Calculated properties

Within r2SCAN, Al₅Be₄In₄LiN₂₀Si₆ (Pc, No. 7) is found to have a unit cell volume of 820.0 Å³ and a number of atoms in the cell of 80.
F₉K₅Th (Cmc2₁, No. 36) was studied in r²SCAN+rVV10, where its unit cell volume equals 1028 Å³, its number of formula units Z equals 4 and its volume per atom equals 17.14 Å³.
CdO₆Sn₅ (Cm, No. 8) was studied in PBEsol, where its unit cell volume (Z = 2) equals 400.8 Å³ and its volume per atom equals 16.70 Å³.
Ca₃O₈Sn₂Sr (Pm, No. 6) was studied in r²SCAN+D3(BJ)-ATM, where its unit cell volume equals 187.0 Å³ and its number of formula units Z equals 1.
Within r2SCAN, Ca₃Pt₂Si₄ (C2/m, No. 12) is found to have a unit cell volume of 378.5 Å³, a number of formula units Z of 2 and a volume per atom of 21.03 Å³.
Within r2SCAN, CsGaS₃ (P2₁/c, No. 14) is found to have a unit cell volume of 597.0 Å³, a number of formula units Z of 4 and a volume per atom of 29.85 Å³.
Sr4Cu6AlGa (Fmm2) was studied in r2SCAN, where its unit cell volume equals 1112 Å³ and its number of atoms in the cell equals 48.
CN₂Ta₂V (Amm2, No. 38) was studied in PBE, where its unit cell volume equals 134.7 Å³ and its number of atoms in the cell equals 12.
CuGeNi (P6₃/mmc, No. 194) was studied in r2SCAN, where its unit cell volume equals 72.72 Å³ and its number of atoms in the cell equals 6.
Within HSE06, CaMgS₂ (R-3m, No. 166) is found to have a unit cell volume (hexagonal axes, Z = 3) of 243.0 Å³ and a volume per atom of 20.25 Å³.
Within r²SCAN+rVV10, Cu3I2Cl (Pnma) is found to have a unit cell volume (Z = 4) of 561.8 Å³.
Within rigid-ion Morse (force field), tin dioxide (P1, No. 1) is found to have a unit cell volume (Z = 4) of 383.4 Å³.